formula; space group; functional; remark; result
orthorhombic InZnVO4; P222_1; PBE+U; -; "unit-cell volume 342.2 Å³; number of formula units Z 4"
cubic TiNi2; Fd-3m; SCAN+rVV10; -; "unit-cell volume 288.5 Å³; number of formula units Z 8; volume per atom 12.02 Å³"
cubic Al4P3N; P-43m; GFN1-xTB (tight binding); -; "unit-cell volume 153.3 Å³; number of atoms in the cell 8"
trigonal CdZn2O3; P31m; MACE-MPA-0 (machine-learned potential); -; "unit-cell volume 165.8 Å³; number of atoms in the cell 12"
orthorhombic BiNO4; Aem2; HSE06+D3; -; unit-cell volume (Z = 4) 326.1 Å³
tetragonal Ba2ZnN2; I4/mmm; B3LYP; -; unit-cell volume (10 atoms) 234.5 Å³
trigonal Nb4Ta3Mo2; P-3m1; MS1; -; "unit-cell volume 154.2 Å³; number of formula units Z 1; volume per atom 17.14 Å³"
orthorhombic GaBiO4; Cmmm; MACE-MPA-0 (machine-learned potential); -; "unit-cell volume (Z = 2) 149.2 Å³; volume per atom 12.44 Å³"
Sn3Pt2S8Se2; P3m1; HSE06+D3(BJ); -; "unit-cell volume (15 atoms) 307.3 Å³; volume per atom 20.49 Å³"
In; I41/amd; DFT-LDA; -; "unit-cell volume 102.3 Å³; number of atoms in the cell 4"
orthorhombic LaAgHgGa2; F222; HSE06 hybrid DFT; -; unit-cell volume (Z = 4) 437.7 Å³
Be3ZnS3Te; R3m; PET-MAD-S 1.6 (machine-learned potential); -; "unit-cell volume (hexagonal axes) 420.5 Å³; number of atoms in the cell 24"
orthorhombic Sr3Pd6Sn3As2P; Fmm2; r2SCAN meta-GGA; -; "unit-cell volume (60 atoms) 1287 Å³; volume per atom 21.45 Å³"
BaCaGdNbO6; P222; r2SCAN meta-GGA; -; unit-cell volume (40 atoms) 577.6 Å³
Sc5SiSe4; I4/m; DFT (PBEsol); -; "unit-cell volume 394.1 Å³; number of atoms in the cell 20"
cubic Li3As; Fm-3m; r2SCAN meta-GGA; doubtful; "unit-cell volume 224.5 Å³; number of atoms in the cell 16"
tetragonal In2CuCl2Br2; I4/mmm; DFT (PBEsol); -; "unit-cell volume (Z = 2) 347.4 Å³; volume per atom 24.82 Å³"
monoclinic Ni2GeTe5; Pm; r2SCAN+rVV10; -; unit-cell volume (8 atoms) 191.3 Å³
tetragonal Pb2MoO4; I4/mmm; DFT (PBEsol); -; unit-cell volume (Z = 2) 198.1 Å³
Y4PdZn2Al; R-3m; r2SCAN+D3(BJ); -; "unit-cell volume (hexagonal axes) 530.0 Å³; number of atoms in the cell 24"
tetragonal Mn2CoGe2; I4/mmm; r2SCAN meta-GGA; -; "unit-cell volume 135.8 Å³; number of formula units Z 2"
orthorhombic Li2FeAlO4; Pmn2_1; r2SCAN meta-GGA; -; "unit-cell volume 167.0 Å³; number of formula units Z 2"
tetragonal CaMoO3; I4/mcm; vdW-DF2; -; "unit-cell volume 253.8 Å³; number of formula units Z 4"
tetragonal In3Ga2N5; I-4m2; r2SCAN meta-GGA; -; unit-cell volume (20 atoms) 276.9 Å³